r2SCAN run on orthorhombic Au1 In1 Sr1 (Pnma) finished: shortest Au–In bond length = 2.88 angstrom, shortest Sr–Au bond length = 3.23 angstrom
mBJ run on rhombohedral Ba2 O8 Sr1 V2 (R3̄m) finished: calculated direct band gap = 4.768 eV
HSE06 run on tetragonal O12 W4 Zr1 (I4/mmm) finished: calculated energy gap = 0.00 eV
r2SCAN run on PdSe (P42/mbc) finished: modulus of elasticity in shear = 24.6 GPa, elastic modulus = 68.4 GPa, Poisson ratio = 0.39, density ρ = 7.66 g/cm^3, bulk modulus = 104 GPa, universal anisotropy = 1.5; vs measured: PdSe (P42/m): density 7.8 g/cm³
r2SCAN run on Pd2RhSi (Fmmm) finished: unscreened intraband plasma energy = 3.76 eV, lowest principal unscreened plasma frequency = 3.55 eV, energy of the lowest plasmon mode = 16.76 eV, −ε1/ε2 at 633 nm = 0.07, total solar absorptance of an opaque surface = 39 %, visible light transmittance of a 10 nm film = 17 %
r2SCAN run on orthorhombic Ca2 O4 Ti1 (Pnma), absolute temperature 300 K finished: third-order force as a percentage of the second-order force for classical thermal displacements = 15, percent of heat-carrying phonon scattering due to four-phonon processes = 4, Wigner coherence term as a percentage of total κL = 6
r2SCAN+rVV10 run on Cs6OsP4 (P63mc) finished: mean atomic volume = 38.3 Å³/atom
HSE06 run on Li2AgScF6 (R3) finished: calculated energy gap = 5.38 eV
r2SCAN+rVV10 run on triclinic AgC₆N₅H₄ (P1̄) finished: density ρ = 2.56 g/cm^3, energy relative to competing phases = 303 meV/atom, cohesive energy = 5.02 eV atom⁻¹
r2SCAN run on PdPt2Au9 (P4/mmm) finished: imaginary part of the interband dielectric function at 0.5 eV = 7.1, imaginary part of the interband dielectric function at 0.75 eV = 8.2, imaginary part of the interband dielectric function at 1 eV = 18, imaginary part of the interband dielectric function at 1.25 eV = 22, imaginary part of the interband dielectric function at 1.5 eV = 21, imaginary part of the interband dielectric function at 2 eV = 13
HSE06 with spin–orbit coupling run on AlₓGa₁₋ₓSb (x = 0.5625)/AlₓGa₁₋ₓSb (x = 0.0625) heterojunction on AlP₀.₀₆₂₅Sb₀.₉₃₇₅(001) finished: band offset CBM(second layer) − CBM(first layer) = -0.389 eV, band offset VBM(first layer) − VBM(second layer) = -0.225 eV, calculated bandgap of the first layer = 1.235 eV, calculated bandgap of the second layer = 0.621 eV
DD-RSH-CAM run on beta-Si3N4 (P63/m), O on N's site, site 2c at 1/3 2/3 0.25 finished: transition level (+/-) above Ev = 4.68 eV, transition level (+/-) below Ec = 2.23 eV
r2SCAN+rVV10 run on tetragonal Br6 Hg1 Tl4 (P4/mnc) finished: vibrational Helmholtz free energy at 50 K = 9 meV/atom, vibrational Helmholtz free energy at 100 K = -3 meV/atom, vibrational Helmholtz free energy at 200 K = -45 meV/atom, vibrational Helmholtz free energy at 298 K = -98 meV/atom, vibrational Helmholtz free energy at 600 K = -307 meV/atom, vibrational Helmholtz free energy at 1000 K = -643 meV/atom
vdW-DF-cx+U run on triclinic In2 Mn1 S2 Se2 (P1) finished: calculated energy gap = 1.15 eV
PBEsol run on MnFeAl2 (Fm-3m) finished: N(E) within ~0.2 eV of EF = 1.152 states/eV per atom, average band velocity magnitude at EF = 2.189 10⁵ m/s, DOS spin polarization near EF = -83.39 %, C11 = 162.1 GPa, C12 = 173.1 GPa, C44 = 118.2 GPa
r2SCAN+rVV10 run on rhombohedral Bi1 Nd3 S8 Tl4 (R3̄m) finished: electron effective mass in the ab plane = 0.48 mₑ, electron effective mass me* along the c direction = 0.35 mₑ